With PBEsol, we obtain for CdZnGa4O8 (R3m) (remark: doubtful) a mean clamped-ion dielectric constant of 4.670, a mean phonon thermal conductivity κph at a temperature of 300 K of 5.762 W/mK, an in-plane (⊥ c) lattice thermal conductivity at room temperature of 5.826 W/mK, a c-axis lattice thermal conductivity at room temperature of 5.634 W/mK, an orientation-averaged phonon thermal conductivity at room temperature for isotopically pure material of 5.803 W/mK and a n∞ (orientational average) of 2.161.